Simulation summary

Within r2SCAN with HSE06 band edges, Mg incorporated on the Al sublattice (Mg$_{\mathrm{Al}}$) in rhombohedral Al$_{2}$(CN$_{2}$)$_{3}$ [No. 167] (in equilibrium with the phases into which the crystal would decompose) (remark: further charges may be stable) is found to have a defect formation energy of the 0 charge state for E$_{F}$ at the valence band edge of 1.56 eV and a defect formation energy of the -1 charge state for E$_{F}$ at the valence band edge of 2.55 eV. A random mixed crystal of MgZnTe (Mg content 11.1%) [No. 216] was studied in HSE06, where its calculated bandgap energy equals 2.39 eV. orthorhombic MgAg$_{2}$TeSe$_{4}$ [No. 74] (+1% biaxial strain in the (010) plane) was studied in r2SCAN, where its E$_{strained}$ − E$_{unstrained}$ equals 1.132 meV/atom and its mean in-plane stress (negative in compression) equals 0.805 GPa. Within r2SCAN, orthorhombic AuScSnSeS$_{2}$(010) [No. 63] (outermost layer Sn, subsurface Au) is found to have a mean in-plane tensile surface stress of 0.3 N/m. Within r2SCAN+rVV10, Fm-3m Ca(110) on Cmce BaSiN2(010) is found to have a minimum interfacial distance of 2.58 angstrom and an interfacial dipole of 3.45 eV. monoclinic Ba$_{6}$PSe$_{2}$Cl$_{3}$ [No. 12] was studied in r2SCAN+rVV10, where its density of states at the Fermi level equals 0.34 per eV per atom. cubic Zr$_{6}$Rh$_{7}$Ga$_{16}$ [No. 225] was studied in r2SCAN, where its V$_{zz}$(Zr) equals 7.70 ×10²¹ V/m², its electric field gradient asymmetry η at the zirconium nucleus equals 0.00, its magnitude of the Zr quadrupole coupling constant equals 32.8 MHz and its highest-frequency Zr NQR line equals 9.83 MHz. monoclinic BaCuN [No. 15] was studied in r2SCAN, where its reflectivity for light of wavelength 450 nm equals 24 %, its reflectivity for light of wavelength 550 nm equals 29 %, its reflectivity for light of wavelength 633 nm equals 30 % and its reflectivity for light of wavelength 650 nm equals 30 %.